Calculated properties

Q: What does r2SCAN meta-GGA give for CaZn5 intermetallic (P6/mmm)?
A: The thermal pressure at 300 K (a) is 4.4 MPa/K, the thermal pressure at 300 K (b) is 4.4 MPa/K and the thermal pressure at 300 K (c) is 4.4 MPa/K.

Task: estimate the r2SCAN meta-GGA result for Ca2O2F2 (C2/m).
Answer: density 3.18 g/cm³, energy above competing phases 5 meV/atom and cohesive energy 5.13 eV/atom

Q: What does DFT (PBEsol) give for magnesium thallium bismuth chloride (MgTlBiCl6) (P312)?
A: The volume is 30.2 Å³/atom.

Q: What does r2SCAN+rVV10 with HSE06 band edges give for a missing Sb atom (v_{Sb}) in Ba2GeSb4S10 (P42/mbc) (8h site at (0.13, 0.41, 0), under the most favorable growth conditions for the defect) (remark: further charges may be stable)?
A: The formation energy with Fermi level at valence band top (charge +1) is -0.06 eV, the formation energy with Fermi level at valence band top (charge 0) is 1.32 eV, the formation energy with Fermi level at valence band top (charge -1) is 1.82 eV, the formation energy with Fermi level at valence band top (charge -2) is 3.50 eV and the formation energy with Fermi level at valence band top (charge -3) is 3.95 eV.

Q: What does r2SCAN meta-GGA give for Sr3RhRu2O9 (P-3m1)?
A: The magnetisation is 0.37 T and the spin polarisation at Fermi level is -43 %.

Task: estimate the r2SCAN meta-GGA result for CdMgPN3 (Pna21).
Answer: formation energy -0.67 eV/atom

Task: estimate the DFT (PBEsol) result for PtZnO2 (R-3m).
Answer: density of states within about 0.4 eV of the Fermi level 0.617 states/eV per atom

Q: What does r2SCAN+U give for CrTi(PO4)3 (P1)?
A: The computed least direct gap is 0.24 eV.

Task: estimate the HISS+SOC result for W2Mo2Ru3Pt intermetallic (Cmm2).
Answer: computed band gap 0.00 eV

Q: What does r2SCAN meta-GGA give for NdSCl (P4/nmm)?
A: The elastic constant C11 is 82.18 GPa, the elastic constant C12 is 80.53 GPa, the elastic constant C13 is 46.21 GPa, the elastic constant C33 is -0.51 GPa, the elastic constant C44 is 33.81 GPa and the largest spin moment on one atom is 2.809 μB.

Q: What does r2SCAN meta-GGA give for palladium gold arsenide (Pd5AuAs2) (Immm)?
A: The elastic constant (C11) is 159 GPa, the elastic constant (C12) is 131 GPa, the elastic constant (C13) is 125 GPa, the elastic constant (C22) is 167 GPa, the elastic constant (C23) is 139 GPa and the elastic constant (C33) is 197 GPa.

Task: estimate the r2SCAN with spin–orbit coupling result for Rb2AlF5 (P4/mmm).
Answer: valence spin splitting 0.00 meV, valence spin splitting coefficient α 0.00 eV Å, conduction spin splitting 0.00 meV and conduction spin splitting coefficient α 0.00 eV Å